First-principles data

Task: estimate the r2SCAN meta-GGA result for La₂FeSi₂ [C2/m, #12].
Answer: magnon energy bandwidth 135 meV and spin-wave velocity along the fastest direction 74 km s⁻¹